Simulation summary

According to r2SCAN, Mg1 O6 Pt1 Te1 (P4_2nm) (T/K = 600) has a median free path (heat carriers) of 49 nm, a median speed (heat carriers) of 3.6 km/s and a median lifetime (heat carriers) of 11 ps. According to r2SCAN+rVV10, H16 N7 Se3 Sn1 (P-1) has an electrons per atom (filled shells, H 1s) of 0.5, a band centre from the valence band top (filled shells, H 1s) of -7.47 eV, an electrons per atom (filled shells, Se 4p) of 4.7 and a band centre from the valence band top (filled shells, Se 4p) of -1.23 eV. According to PBEsol, Cd1 Mg2 Te4 Zn1 (P3m1) has a volume of 32 Å³/atom. According to r2SCAN, In2 Mg3 Sc3 (Pm) (remark: metallic, and in good metals electrons carry most of the heat) has a bulk over shear modulus of 2.10, a longitudinal sound speed of 4.88 km/s, a transverse sound speed of 2.63 km/s, a mean sound speed of 2.94 km/s, a Debye temperature of 311 K and a minimum lattice thermal conductivity of 0.71 W/(m K).